Cd2Ga3CrO8 in R-3m by r²SCAN+U -> Néel transition temperature 3.2 K, mean-field transition temperature T_MF 5.3 K, Curie–Weiss θ -8.6 K, magnon bandwidth 1.2 meV, largest spin-wave velocity 0.91 km s⁻¹, minimum spin-wave velocity 0.24 km s⁻¹
Ba3RuO6 in P21/c by r2SCAN -> Néel transition temperature 30 K, mean-field transition temperature T_MF 49 K, Curie–Weiss θ 36 K, magnon bandwidth 27 meV, largest spin-wave velocity 4.5 km s⁻¹, minimum spin-wave velocity 1.2 km s⁻¹
AgZn(SeO4)2 in C2/m by r2SCAN -> Néel transition temperature 6.5 K, mean-field transition temperature T_MF 32 K, Curie–Weiss θ -37 K
Li8NbO6 in P-1 by r2SCAN -> Néel transition temperature 14 K, mean-field transition temperature T_MF 21 K, Curie–Weiss θ -14 K, magnon bandwidth 12 meV, largest spin-wave velocity 6.6 km s⁻¹, minimum spin-wave velocity 2.4 km s⁻¹